We ran r²SCAN on Ca(BH4)2 [No. 84] and found that its quadrupole coupling size (B) is 0.146 MHz and its highest NQR line (B) is 0.073 MHz.
We ran r2SCAN+rVV10 on AgInSnSe4 [No. 74] (calculated at 300 K) and found that its cubic forces at classical thermal displacements percent of harmonic is 21, its four phonon percent of heat carrying phonons scattering is 12 and its tunnelling percent of conductivity is 12.
We ran r²SCAN on AgMg2GaS4 [No. 121] and found that its mean longitudinal polar phonon is 46 meV.
When Li2ZnGe [No. 216] is calculated with optB86b-vdW, the calculated band gap is 0.1 eV.
We ran DFT-LDA on Mg2SnS3 [No. 164] and found that its elastic Debye temperature is 411.3 K.
We ran r2SCAN+rVV10 on Ba6Bi2AsSe [No. 14] and found that its magnetisation is 0.026 T and its spin polarisation at Fermi level is 91 %.
We ran r²SCAN on Hf2ZrCu4Si4 [No. 71] and found that its mean Bader basin volume (Hf) is 13.5 Å³, its mean Bader basin volume (Zr) is 14.5 Å³, its mean Bader basin volume (Cu) is 13.0 Å³ and its mean Bader basin volume (Si) is 16.8 Å³.
When the (010) facet of Sr3Pt2O6 [No. 15] (terminated by Sr2O2 over Sr, from the bulk band edges) is calculated with HSE, the surface ionization energy is 4.1 eV.
When SrMgAg [No. 62] is calculated with r²SCAN, the colour CIELAB (L*) is 89, the colour CIELAB (a*) is -1, the colour CIELAB (b*) is 1 and the colour CIELAB (C*) is 1.
We ran r²SCAN on KAg2GeF8 [P-1] and found that its electron mass (at 6° from [011]) is 34 m_e.
When SrAuIn2Ge [No. 107] (+1% strain along the [110] axis, no transverse cell relaxation) is calculated with HSE, the calculated band gap is 0.0 eV.
We ran r²SCAN on MoBr6 [No. 162] and found that its calculated band gap is 0.4 eV.
When Ti2TaRuAl4 [No. 25] is calculated with r²SCAN, the lattice constant a is 3.876 Å, the lattice constant b is 3.965 Å and the lattice constant c is 8.112 Å.
When LuGa3Al2P6 [No. 156] is calculated with rSCAN, the calculated smallest direct gap is 1.726 eV.
We ran r2SCAN+rVV10 on Pb3O2(SO4) [No. 63] and found that its mean Bader charge (Pb) is 1.39 e, its mean Bader charge (S) is 4.07 e and its mean Bader charge (O) is -1.37 e.
We ran r2SCAN+U on monoclinic NiWO4 and found that its nearest neighbours (W–O) is 1.80 Å and its nearest neighbours (Ni–O) is 2.05 Å.
When Y_Hf–Sr_Hf in polar orthorhombic HfO2 [No. 29] is calculated with r²SCAN (remark: the host may rearrange around Sr_Hf–Y_Hf(+2); the host may rearrange around Sr_Hf–Y_Hf(+1)), the transition level above valence band (+2/+1) is -0.19 eV.
When BaP4Te2 [Pnma] is calculated with HSE06 + spin-orbit coupling, the undoped Seebeck coefficient (900 K) is -211 μV/K.
When SrCaZnAs2 [No. 36] is calculated with HSE06 + spin-orbit coupling, the undoped Seebeck coefficient (600 K) is -269 μV/K and the undoped Seebeck coefficient (900 K) is -215 μV/K.
When Mg on Hf's site in MgHf2O5 [Cmcm] is calculated with r2SCAN with HSE06 band edges (remark: further charges may be stable), the zero phonon line (electron capture at charge -1) is 4.58 eV, the relaxation energy (electron capture at charge -1) is 1.43 eV, the mean phonon energy (electron capture at charge -1) is 53 meV, the lower bound on the Huang Rhys factor (electron capture at charge -1) is 26.8, the classical barrier to nonradiative capture (electron capture at charge -1) is 1.74 eV and the emission peak if radiative (electron capture at charge -1) is 3.15 eV.
When Pd2PtTeS4Se [P1] is calculated with r2SCAN+rVV10, the density of states within about 0.4 eV of the Fermi level is 0.328 states/eV per atom.
When C8H24N2O4S [No. 137] is calculated with r2SCAN+rVV10, the field gradient Vzz (O) is 13.2 ×10²¹ V/m², the field gradient's asymmetry (O) is 0.00, the quadrupole coupling size (O) is 8.17 MHz, the highest NQR line (O) is 2.45 MHz, the field gradient Vzz (N) is -0.28 ×10²¹ V/m² and the field gradient's asymmetry (N) is 0.89.
We ran r²SCAN on CsNa4Cu3F12 [No. 204] and found that its bulk modulus is 45 GPa.
We ran r2SCAN shifted to the HSE06 gap on LaBS3 [No. 12] and found that its onset of direct absorption at 1 per μm is 3.09 eV, its calculated onset above band gap is 0.24 eV, its onset of direct absorption at 10 per μm is 3.58 eV, its direct absorption at 589 nm is 0.00 per μm and its efficiency of an ideal solar cell 0.5 μm thick by direct absorption is 4.1 %.